Computed values

AuInGa3 (space group P2_1/m) was studied in r²SCAN, where its R(450 nm) equals 80 %, its R(550 nm) equals 81 %, its R(633 nm) equals 81 % and its R(650 nm) equals 81 %. Zn6GaAl12 (space group R-3) was studied in r²SCAN, where its R(450 nm) equals 88 %, its R(550 nm) equals 86 %, its R(633 nm) equals 82 % and its R(650 nm) equals 81 %. Within r²SCAN, Y2MgZn6 (space group P-3m1) is found to have a R(450 nm) of 52 %, a R(550 nm) of 54 %, a R(633 nm) of 67 % and a R(650 nm) of 70 %. Ca5Ag3 (space group I4/mcm) was studied in r²SCAN, where its R(450 nm) equals 67 %, its R(550 nm) equals 73 %, its R(633 nm) equals 77 % and its R(650 nm) equals 78 %.